## Al<sub>0.5</sub>Y<sub>0.38</sub>Zr<sub>0.12</sub>O<sub>1.56</sub> glass
r2SCAN+rVV10 results
remark: a learned potential made the glass; this method failed its lab check; its conductivities tend to be low
k<sub>AF</sub> (T = 600 K): 1.20 W m⁻¹ K⁻¹

## silicon strontium oxynitride glass (Si<sub>0.62</sub>Sr<sub>0.38</sub>O<sub>0.861</sub>N<sub>0.506</sub>)
r2SCAN+rVV10 results
remark: a learned potential made the glass; this method failed its lab check; its conductivities tend to be low
k<sub>AF</sub> (T = 600 K): 0.815 W m⁻¹ K⁻¹

## Se<sub>0.55</sub>Sb<sub>0.45</sub> glass
r2SCAN+rVV10 results
remark: a learned potential made the glass; this method failed its lab check; its conductivities tend to be low
k<sub>AF</sub> (T = 100 K): 0.155 W m⁻¹ K⁻¹
k<sub>AF</sub> (T = 150 K): 0.166 W m⁻¹ K⁻¹
k<sub>AF</sub> (T = 200 K): 0.170 W m⁻¹ K⁻¹
k<sub>AF</sub> (T = 250 K): 0.172 W m⁻¹ K⁻¹
k<sub>AF</sub> (T = 400 K): 0.175 W m⁻¹ K⁻¹
k<sub>AF</sub> (T = 500 K): 0.175 W m⁻¹ K⁻¹

## Ta<sub>0.74</sub>Ge<sub>0.26</sub>O<sub>2.37</sub> glass
r2SCAN+rVV10 results
remark: a learned potential made the glass; this method failed its lab check; its conductivities tend to be low
k<sub>AF</sub> (T = 100 K): 0.343 W m⁻¹ K⁻¹
k<sub>AF</sub> (T = 150 K): 0.455 W m⁻¹ K⁻¹
k<sub>AF</sub> (T = 200 K): 0.534 W m⁻¹ K⁻¹
k<sub>AF</sub> (T = 250 K): 0.593 W m⁻¹ K⁻¹
k<sub>AF</sub> (T = 400 K): 0.698 W m⁻¹ K⁻¹
k<sub>AF</sub> (T = 500 K): 0.734 W m⁻¹ K⁻¹

## Te<sub>0.76</sub>In<sub>0.14</sub>Sb<sub>0.1</sub> glass
r2SCAN+rVV10 results
remark: a learned potential made the glass; this method failed its lab check; its conductivities tend to be low
k<sub>AF</sub> (T = 600 K): 0.139 W m⁻¹ K⁻¹

## aluminum magnesium oxynitride glass (Al<sub>0.75</sub>Mg<sub>0.25</sub>O<sub>1.179</sub>N<sub>0.131</sub>)
r2SCAN+rVV10 results
remark: a learned potential made the glass; this method failed its lab check; its conductivities tend to be low
k<sub>AF</sub> (T = 100 K): 0.603 W m⁻¹ K⁻¹
k<sub>AF</sub> (T = 150 K): 0.951 W m⁻¹ K⁻¹
k<sub>AF</sub> (T = 200 K): 1.21 W m⁻¹ K⁻¹
k<sub>AF</sub> (T = 250 K): 1.40 W m⁻¹ K⁻¹
k<sub>AF</sub> (T = 400 K): 1.71 W m⁻¹ K⁻¹
k<sub>AF</sub> (T = 500 K): 1.81 W m⁻¹ K⁻¹

## CH glass (atomic ratio C:H = 52:48, mass density 1.693 g cm⁻³)
r2SCAN+rVV10 results
remark: a learned potential made the glass; this method failed its lab check; its conductivities tend to be low
k<sub>AF</sub> (T = 100 K): 0.349 W m⁻¹ K⁻¹
k<sub>AF</sub> (T = 150 K): 0.522 W m⁻¹ K⁻¹
k<sub>AF</sub> (T = 200 K): 0.661 W m⁻¹ K⁻¹
k<sub>AF</sub> (T = 250 K): 0.774 W m⁻¹ K⁻¹
k<sub>AF</sub> (T = 400 K): 1.00 W m⁻¹ K⁻¹
k<sub>AF</sub> (T = 500 K): 1.10 W m⁻¹ K⁻¹

## amorphous Si82Al10P8 oxide
r2SCAN+rVV10 results
remark: a learned potential made the glass; this method failed its lab check; its conductivities tend to be low
k<sub>AF</sub> (T = 100 K): 0.466 W m⁻¹ K⁻¹
k<sub>AF</sub> (T = 150 K): 0.650 W m⁻¹ K⁻¹
k<sub>AF</sub> (T = 200 K): 0.779 W m⁻¹ K⁻¹
k<sub>AF</sub> (T = 250 K): 0.872 W m⁻¹ K⁻¹
k<sub>AF</sub> (T = 400 K): 1.04 W m⁻¹ K⁻¹
k<sub>AF</sub> (T = 500 K): 1.10 W m⁻¹ K⁻¹

## Se<sub>0.39</sub>S<sub>0.31</sub>Ge<sub>0.23</sub>P<sub>0.07</sub> glass
r2SCAN+rVV10 results
remark: a learned potential made the glass; this method failed its lab check; its conductivities tend to be low
k<sub>AF</sub> (T = 100 K): 0.125 W m⁻¹ K⁻¹
k<sub>AF</sub> (T = 150 K): 0.135 W m⁻¹ K⁻¹
k<sub>AF</sub> (T = 200 K): 0.140 W m⁻¹ K⁻¹
k<sub>AF</sub> (T = 250 K): 0.142 W m⁻¹ K⁻¹
k<sub>AF</sub> (T = 400 K): 0.146 W m⁻¹ K⁻¹
k<sub>AF</sub> (T = 500 K): 0.146 W m⁻¹ K⁻¹

## lutetium-oxygen glass (40 at.% Lu and 60 at.% O)
r2SCAN+rVV10 results
remark: a learned potential made the glass; this method failed its lab check; its conductivities tend to be low
k<sub>AF</sub> (T = 600 K): 0.819 W m⁻¹ K⁻¹

## Hf<sub>0.5</sub>Si<sub>0.45</sub>Ta<sub>0.05</sub>O<sub>2.02</sub> glass
r2SCAN+rVV10 results
remark: a learned potential made the glass; this method failed its lab check; its conductivities tend to be low
k<sub>AF</sub> (T = 600 K): 0.732 W m⁻¹ K⁻¹

## SiBH glass (atomic ratio Si:B:H = 13:78:9, mass density 1.985 g cm⁻³)
r2SCAN+rVV10 results
remark: a learned potential made the glass; this method failed its lab check; its conductivities tend to be low
k<sub>AF</sub> (T = 600 K): 1.02 W m⁻¹ K⁻¹

## amorphous Ge25Se46S29
r2SCAN+rVV10 results
remark: a learned potential made the glass; this method failed its lab check; its conductivities tend to be low
k<sub>AF</sub> (T = 600 K): 0.142 W m⁻¹ K⁻¹

## amorphous Al72Ti19Mg9 oxide
r2SCAN+rVV10 results
remark: a learned potential made the glass; this method failed its lab check; its conductivities tend to be low
k<sub>AF</sub> (T = 100 K): 0.553 W m⁻¹ K⁻¹
k<sub>AF</sub> (T = 150 K): 0.870 W m⁻¹ K⁻¹
k<sub>AF</sub> (T = 200 K): 1.11 W m⁻¹ K⁻¹
k<sub>AF</sub> (T = 250 K): 1.29 W m⁻¹ K⁻¹
k<sub>AF</sub> (T = 400 K): 1.58 W m⁻¹ K⁻¹
k<sub>AF</sub> (T = 500 K): 1.68 W m⁻¹ K⁻¹

## Ge<sub>0.42</sub>Sb<sub>0.24</sub>Se<sub>0.23</sub>Te<sub>0.11</sub> glass
r2SCAN+rVV10 results
remark: a learned potential made the glass; this method failed its lab check; its conductivities tend to be low
k<sub>AF</sub> (T = 600 K): 0.176 W m⁻¹ K⁻¹

## Zr<sub>0.53</sub>Al<sub>0.36</sub>Ta<sub>0.11</sub>O<sub>1.88</sub> glass
r2SCAN+rVV10 results
remark: a learned potential made the glass; this method failed its lab check; its conductivities tend to be low
k<sub>AF</sub> (T = 100 K): 0.449 W m⁻¹ K⁻¹
k<sub>AF</sub> (T = 150 K): 0.654 W m⁻¹ K⁻¹
k<sub>AF</sub> (T = 200 K): 0.807 W m⁻¹ K⁻¹
k<sub>AF</sub> (T = 250 K): 0.919 W m⁻¹ K⁻¹
k<sub>AF</sub> (T = 400 K): 1.10 W m⁻¹ K⁻¹
k<sub>AF</sub> (T = 500 K): 1.16 W m⁻¹ K⁻¹

## Te<sub>0.49</sub>Se<sub>0.46</sub>P<sub>0.05</sub> glass
r2SCAN+rVV10 results
remark: a learned potential made the glass; this method failed its lab check; its conductivities tend to be low
k<sub>AF</sub> (T = 600 K): 0.136 W m⁻¹ K⁻¹

## C<sub>0.48</sub>B<sub>0.26</sub>N<sub>0.26</sub> glass (mass density 3.254 g cm⁻³)
r2SCAN+rVV10 results
remark: a learned potential made the glass; the glass is under strong stress; this method failed its lab check; its conductivities tend to be low
k<sub>AF</sub> (T = 100 K): 0.466 W m⁻¹ K⁻¹
k<sub>AF</sub> (T = 150 K): 0.917 W m⁻¹ K⁻¹
k<sub>AF</sub> (T = 200 K): 1.39 W m⁻¹ K⁻¹
k<sub>AF</sub> (T = 250 K): 1.82 W m⁻¹ K⁻¹
k<sub>AF</sub> (T = 400 K): 2.75 W m⁻¹ K⁻¹
k<sub>AF</sub> (T = 500 K): 3.12 W m⁻¹ K⁻¹

## SiBH glass (atomic ratio Si:B:H = 10:78:12, mass density 2.146 g cm⁻³)
r2SCAN+rVV10 results
remark: a learned potential made the glass; this method failed its lab check; its conductivities tend to be low
k<sub>AF</sub> (T = 100 K): 0.376 W m⁻¹ K⁻¹
k<sub>AF</sub> (T = 150 K): 0.591 W m⁻¹ K⁻¹
k<sub>AF</sub> (T = 200 K): 0.757 W m⁻¹ K⁻¹
k<sub>AF</sub> (T = 250 K): 0.881 W m⁻¹ K⁻¹
k<sub>AF</sub> (T = 400 K): 1.09 W m⁻¹ K⁻¹
k<sub>AF</sub> (T = 500 K): 1.17 W m⁻¹ K⁻¹

## amorphous Ti45Nb40Sc10Zr5 oxide
r2SCAN+rVV10 results
remark: a learned potential made the glass; this method failed its lab check; its conductivities tend to be low
k<sub>AF</sub> (T = 100 K): 0.465 W m⁻¹ K⁻¹
k<sub>AF</sub> (T = 150 K): 0.661 W m⁻¹ K⁻¹
k<sub>AF</sub> (T = 200 K): 0.802 W m⁻¹ K⁻¹
k<sub>AF</sub> (T = 250 K): 0.903 W m⁻¹ K⁻¹
k<sub>AF</sub> (T = 400 K): 1.07 W m⁻¹ K⁻¹
k<sub>AF</sub> (T = 500 K): 1.13 W m⁻¹ K⁻¹

## amorphous La60Ti35Si5 oxide
r2SCAN+rVV10 results
remark: a learned potential made the glass; this method failed its lab check; its conductivities tend to be low
k<sub>AF</sub> (T = 600 K): 0.881 W m⁻¹ K⁻¹

## Si<sub>0.61</sub>Ti<sub>0.3</sub>Nb<sub>0.09</sub>O<sub>2.04</sub> glass
r2SCAN+rVV10 results
remark: a learned potential made the glass; this method failed its lab check; its conductivities tend to be low
k<sub>AF</sub> (T = 600 K): 0.987 W m⁻¹ K⁻¹

## TiZrO<sub>x</sub> glass (Ti:Zr = 88:12)
r2SCAN+rVV10 results
remark: a learned potential made the glass; this method failed its lab check; its conductivities tend to be low
k<sub>AF</sub> (T = 100 K): 0.523 W m⁻¹ K⁻¹
k<sub>AF</sub> (T = 150 K): 0.777 W m⁻¹ K⁻¹
k<sub>AF</sub> (T = 200 K): 0.963 W m⁻¹ K⁻¹
k<sub>AF</sub> (T = 250 K): 1.10 W m⁻¹ K⁻¹
k<sub>AF</sub> (T = 400 K): 1.32 W m⁻¹ K⁻¹
k<sub>AF</sub> (T = 500 K): 1.39 W m⁻¹ K⁻¹

## amorphous Ge50Si8Se42
r2SCAN+rVV10 results
remark: a learned potential made the glass; this method failed its lab check; its conductivities tend to be low
k<sub>AF</sub> (T = 600 K): 0.227 W m⁻¹ K⁻¹

## Ta<sub>0.63</sub>Si<sub>0.24</sub>Ti<sub>0.13</sub>O<sub>2.31</sub> glass
r2SCAN+rVV10 results
remark: a learned potential made the glass; this method failed its lab check; its conductivities tend to be low
k<sub>AF</sub> (T = 600 K): 0.787 W m⁻¹ K⁻¹

## Bi<sub>0.54</sub>La<sub>0.26</sub>Hf<sub>0.2</sub>O<sub>1.6</sub> glass
r2SCAN+rVV10 results
remark: a learned potential made the glass; this method failed its lab check; its conductivities tend to be low
k<sub>AF</sub> (T = 600 K): 0.630 W m⁻¹ K⁻¹

## indium tin gallium oxide glass (Sn/(In+Sn+Ga) = 0.24, Ga/(In+Sn+Ga) = 0.12)
r2SCAN+rVV10 results
remark: a learned potential made the glass; this method failed its lab check; its conductivities tend to be low
k<sub>AF</sub> (T = 100 K): 0.444 W m⁻¹ K⁻¹
k<sub>AF</sub> (T = 150 K): 0.581 W m⁻¹ K⁻¹
k<sub>AF</sub> (T = 200 K): 0.676 W m⁻¹ K⁻¹
k<sub>AF</sub> (T = 250 K): 0.741 W m⁻¹ K⁻¹
k<sub>AF</sub> (T = 400 K): 0.842 W m⁻¹ K⁻¹
k<sub>AF</sub> (T = 500 K): 0.872 W m⁻¹ K⁻¹

## Bi<sub>0.61</sub>Ta<sub>0.39</sub>O<sub>1.89</sub> glass
r2SCAN+rVV10 results
remark: a learned potential made the glass; this method failed its lab check; its conductivities tend to be low
k<sub>AF</sub> (T = 600 K): 0.655 W m⁻¹ K⁻¹

## Nb<sub>0.35</sub>Ta<sub>0.07</sub>Te<sub>0.58</sub>O<sub>2.21</sub> glass
r2SCAN+rVV10 results
remark: a learned potential made the glass; this method failed its lab check; its conductivities tend to be low
k<sub>AF</sub> (T = 100 K): 0.329 W m⁻¹ K⁻¹
k<sub>AF</sub> (T = 150 K): 0.439 W m⁻¹ K⁻¹
k<sub>AF</sub> (T = 200 K): 0.515 W m⁻¹ K⁻¹
k<sub>AF</sub> (T = 250 K): 0.570 W m⁻¹ K⁻¹
k<sub>AF</sub> (T = 400 K): 0.661 W m⁻¹ K⁻¹
k<sub>AF</sub> (T = 500 K): 0.691 W m⁻¹ K⁻¹

## Zr<sub>0.55</sub>Nb<sub>0.25</sub>Al<sub>0.2</sub>O<sub>2.02</sub> glass
r2SCAN+rVV10 results
remark: a learned potential made the glass; this method failed its lab check; its conductivities tend to be low
k<sub>AF</sub> (T = 100 K): 0.468 W m⁻¹ K⁻¹
k<sub>AF</sub> (T = 150 K): 0.673 W m⁻¹ K⁻¹
k<sub>AF</sub> (T = 200 K): 0.823 W m⁻¹ K⁻¹
k<sub>AF</sub> (T = 250 K): 0.930 W m⁻¹ K⁻¹
k<sub>AF</sub> (T = 400 K): 1.10 W m⁻¹ K⁻¹
k<sub>AF</sub> (T = 500 K): 1.16 W m⁻¹ K⁻¹

## Se<sub>0.49</sub>Ge<sub>0.46</sub>Te<sub>0.05</sub> glass
r2SCAN+rVV10 results
remark: a learned potential made the glass; this method failed its lab check; its conductivities tend to be low
k<sub>AF</sub> (T = 100 K): 0.166 W m⁻¹ K⁻¹
k<sub>AF</sub> (T = 150 K): 0.178 W m⁻¹ K⁻¹
k<sub>AF</sub> (T = 200 K): 0.183 W m⁻¹ K⁻¹
k<sub>AF</sub> (T = 250 K): 0.186 W m⁻¹ K⁻¹
k<sub>AF</sub> (T = 400 K): 0.188 W m⁻¹ K⁻¹
k<sub>AF</sub> (T = 500 K): 0.189 W m⁻¹ K⁻¹

## amorphous Zn58Ga32Si10 oxide
r2SCAN+rVV10 results
remark: a learned potential made the glass; this method failed its lab check; its conductivities tend to be low
k<sub>AF</sub> (T = 600 K): 0.819 W m⁻¹ K⁻¹